According to r²SCAN, Hf₂GaN (No. 8) has a unit-cell volume (Z = 2) of 123.4 Å³ and a volume per atom of 15.43 Å³. According to optPBE-vdW, Ta₂Rh₂GaAl (No. 187) has a volume of the unit cell of 93.27 Å³ and a number of formula units Z of 1. At the r²SCAN level, Mg6PtO8 (Fm-3m) shows a unit-cell volume (60 atoms) of 604.2 Å³. At the HSE06+D3(BJ) level, Ga₄Br₃Cl (No. 8) shows a cell volume (16 atoms) of 445.4 Å³ and a volume per atom of 27.84 Å³. At the LDA level, Y₂B (No. 166) shows a volume of the conventional unit cell (hexagonal axes) of 208.6 Å³ and a number of formula units Z of 3. According to vdW-DF3-opt1, As3PTe6 (Cm) has a volume of the conventional unit cell of 543.3 Å³ and a number of formula units Z of 2. At the PET-MAD-S 1.6+D3(BJ) (machine-learned potential) level, NaCdInCl₆ (No. 149) shows a unit cell volume of 225.3 Å³ and a number of formula units Z of 1. At the MACE-MPA-0 (machine-learned potential) level, body-centered cubic Pb shows a unit cell volume (2 atoms) of 62.97 Å³.